## ScZrZn17 (space group R3m)
r²SCAN results
Sc 3d electron count per atom (filled states): 2.4
occupied Sc 3d band centre relative to EF: -1.68 eV
Zr 4d electron count per atom (filled states): 3.9
occupied Zr 4d band centre relative to EF: -1.96 eV
Zn 3d electron count per atom (filled states): 10
occupied Zn 3d band centre relative to EF: -7.98 eV